Computed values

According to r²SCAN, MnP4 [Cc] has an electron density of states mass of 6.7 m_e, an effective density of conduction states at 300 K of 4.3e+20 per cm³, a distance to the next conduction band of 0.09 eV, a hole mass of 1.5 m_e, a hole density of states mass of 1.7 m_e and an effective density of valence states at 300 K of 5.8e+19 per cm³.
At the r²SCAN+rVV10 level, ZnIn2SeS3 [P1] shows an electron density of states mass of 0.20 m_e, an effective density of conduction states at 300 K of 2.2e+18 per cm³, a distance to the next conduction band of 1.42 eV, a hole mass of 0.67 m_e, a hole density of states mass of 1.1 m_e and an effective density of valence states at 300 K of 2.9e+19 per cm³.
At the r²SCAN+rVV10 level, C6H12BNO6 [C2221] shows an electron density of states mass of 8.0 m_e, an effective density of conduction states at 300 K of 5.7e+20 per cm³, a distance to the next conduction band of 0.00 eV, a hole mass of 9.1 m_e, a hole density of states mass of 6.5 m_e and an effective density of valence states at 300 K of 4.2e+20 per cm³.
According to r²SCAN, LiGaSi2O6 [C2/c] has an electron density of states mass of 0.46 m_e, an effective density of conduction states at 300 K of 7.8e+18 per cm³, a distance to the next conduction band of 2.55 eV, a hole mass of 4.3 m_e, a hole density of states mass of 6.9 m_e and an effective density of valence states at 300 K of 4.6e+20 per cm³.
At the r²SCAN level, CuSrF5 [C2/c] shows an electron density of states mass of 9.3 m_e, an effective density of conduction states at 300 K of 7.1e+20 per cm³, a distance to the next conduction band of its spin of 0.00 eV, a hole mass of 9.5 m_e, a hole density of states mass of 14 m_e and an effective density of valence states at 300 K of 1.3e+21 per cm³.
According to r²SCAN+rVV10, C7H11Cl4N2Sb [C2/c] has an electron density of states mass of 7.5 m_e, an effective density of conduction states at 300 K of 5.1e+20 per cm³, a distance to the next conduction band of 0.14 eV, a hole mass of 4.5 m_e, a hole density of states mass of 7.2 m_e and an effective density of valence states at 300 K of 4.8e+20 per cm³.
At the r²SCAN level, Ta2Pr5O12 [C2/m] shows an electron density of states mass of 8.7 m_e, an effective density of conduction states at 300 K of 6.4e+20 per cm³, a distance to the next conduction band of its spin of 0.42 eV, a hole mass of 5.9 m_e, a hole density of states mass of 9.2 m_e and an effective density of valence states at 300 K of 7e+20 per cm³.
According to r²SCAN, Ca5AsN5 [Pbcm] has an electron density of states mass of 0.41 m_e, an effective density of conduction states at 300 K of 6.7e+18 per cm³, a distance to the next conduction band of 0.49 eV, a hole mass of 2.9 m_e, a hole density of states mass of 4.7 m_e and an effective density of valence states at 300 K of 2.5e+20 per cm³.
At the r²SCAN+rVV10 level, C21H14O5 [P-1] shows an electron density of states mass of 2.9 m_e, an effective density of conduction states at 300 K of 1.2e+20 per cm³, a distance to the next conduction band of 0.29 eV, a hole mass of 5.7 m_e, a hole density of states mass of 5.4 m_e and an effective density of valence states at 300 K of 3.1e+20 per cm³.
At the r²SCAN+rVV10 level, Y2NdTl3Se6 [C2/m] shows an electron density of states mass of 3.0 m_e, an effective density of conduction states at 300 K of 1.3e+20 per cm³, a distance to the next conduction band of 0.05 eV, a hole mass of 0.29 m_e, a hole density of states mass of 0.30 m_e and an effective density of valence states at 300 K of 4.2e+18 per cm³.
According to r²SCAN, RhZnLiF6 [P42nm] has an electron density of states mass of 3.0 m_e, an effective density of conduction states at 300 K of 1.3e+20 per cm³, a distance to the next conduction band of 0.00 eV, a hole mass of 28 m_e, a hole density of states mass of 28 m_e and an effective density of valence states at 300 K of 3.6e+21 per cm³.
At the r²SCAN level, Sr2Na3SbO6 [C2/m] shows an electron density of states mass of 0.41 m_e, an effective density of conduction states at 300 K of 6.5e+18 per cm³, a distance to the next conduction band of 3.66 eV, a hole mass of 4.1 m_e, a hole density of states mass of 7.8 m_e and an effective density of valence states at 300 K of 5.5e+20 per cm³.
According to r²SCAN+rVV10, SrSbS2I [P21/m] has an electron density of states mass of 1.3 m_e, an effective density of conduction states at 300 K of 3.5e+19 per cm³, a distance to the next conduction band of 0.82 eV, a hole mass of 0.92 m_e, a hole density of states mass of 1.4 m_e and an effective density of valence states at 300 K of 4.1e+19 per cm³.
According to r²SCAN, type-II clathrate Si has an electron density of states mass of 2.0 m_e, an effective density of conduction states at 300 K of 7.4e+19 per cm³, a distance to the next conduction band of 0.00 eV, a hole mass of 0.59 m_e, a hole density of states mass of 1.9 m_e and an effective density of valence states at 300 K of 6.6e+19 per cm³. Experimentally, Si (phase not stated) has a hole mass of 0.16 m_e (lowest hole mass).
At the r²SCAN+rVV10 level, Rb2CeSe3 [C2/m] shows an electron density of states mass of 33 m_e, an effective density of conduction states at 300 K of 4.7e+21 per cm³, a distance to the next conduction band of 0.00 eV, a hole mass of 3.2 m_e, a hole density of states mass of 3.0 m_e and an effective density of valence states at 300 K of 1.3e+20 per cm³.
At the r²SCAN level, YGd3O6 [Cmc21] shows an electron density of states mass of 3.3 m_e, an effective density of conduction states at 300 K of 1.5e+20 per cm³, a distance to the next conduction band of its spin of 0.05 eV, a hole mass of 3.4 m_e, a hole density of states mass of 3.0 m_e and an effective density of valence states at 300 K of 1.3e+20 per cm³.